Computed values

- CsRbPa2S6 (space group Fm-3m): r2SCAN+rVV10 cell volume V 1159 Å³, number of atoms in the cell 40
- AlCuOSe (space group P4/nmm, No. 129): r2SCAN meta-GGA unit cell volume (8 atoms) 123.1 Å³
- mercury zinc selenide (Hg2ZnSe3) (space group C2, No. 5): PET-OMat-S (machine-learned potential) unit cell volume (Z = 2) 326.8 Å³
- rubidium potassium platinum chloride (RbKPtCl6) (space group F-43m, No. 216): PET-OMat-S (machine-learned potential) cell volume V (Z = 4) 1034 Å³
- Lu3O7Sb (space group Cmcm, No. 63): r2SCAN+rVV10 volume of the unit cell 550.0 Å³, number of atoms in the cell 44
- Cl2HNa (space group Pnnm, No. 58): SevenNet-l3i5 (machine-learned potential) unit cell volume (Z = 2) 171.5 Å³, volume per atom 21.44 Å³
- intermetallic Ru11Mo (space group Pmm2, No. 25): GFN1-xTB (tight binding) volume of the unit cell 173.7 Å³, number of formula units Z 1, volume per atom 14.48 Å³
- titanium platinum silicide (TiPtSi) (space group P-62m, No. 189): optPBE-vdW unit cell volume (Z = 3) 137.0 Å³, volume per atom 15.22 Å³
- strontium bismuth tantalum oxide (Sr2BiTaO6) (space group R-3, No. 148): DFT-LDA conventional cell volume (hexagonal axes) 431.0 Å³, number of atoms in the cell 30, volume per atom 14.37 Å³
- intermetallic LaAgIn (space group P-6m2, No. 187): r2SCAN meta-GGA volume of the conventional unit cell 79.71 Å³, number of formula units Z 1
- beryllium mercury zinc oxide (Be2HgZn3O6) (space group P3m1, No. 156): DFT (PBEsol) unit cell volume 128.1 Å³, number of formula units Z 1
- intermetallic HfZrRh6 (space group P4/mmm, No. 123): r2SCAN meta-GGA volume of the conventional unit cell (8 atoms) 120.7 Å³
- LiO (space group P42/mmc): r2SCAN meta-GGA cell volume V (4 atoms) 41.19 Å³, volume per atom 10.30 Å³
- Fr3H2I (space group P-3m1, No. 164): r2SCAN+rVV10 conventional cell volume 244.7 Å³, number of formula units Z 1
- CaMgOS (space group Pca2_1, No. 29): r2SCAN meta-GGA unit cell volume (16 atoms) 288.3 Å³, volume per atom 18.02 Å³
- intermetallic Ag3AuSn2 (space group P-3m1, No. 164): HSE06 hybrid DFT volume of the conventional unit cell (Z = 1) 121.3 Å³